Calculated properties

Compound & Symmetry & Theory & Drude plasma energy ħΩ_p [eV] & Root mean square (RMS) electron velocity on the Fermi surface [×10⁵ m/s] & ρλ [×10⁻¹⁶ Ω m²] & Smallest principal plasma frequency [eV] & ħω_p (max) [eV] & ρλ along the most favorable axis [×10⁻¹⁶ Ω m²] \\
\hline
ScZr$_2$Sn & Cmcm, no. 63 & DFT (r2SCAN) & 2.05 & 3.13 & 39.6 & 0.99 & 2.71 & 24.8 \\
Ca2Rh5AlB2 & P4/mbm & DFT (r2SCAN) & 3.69 & 4.83 & 19.1 & 3.42 & 4.17 & 14.7 \\
Ca2CuAg & P4/mmm & DFT (r2SCAN) & 6.22 & 6.99 & 9.81 & 6.08 & 6.49 & 9.43 \\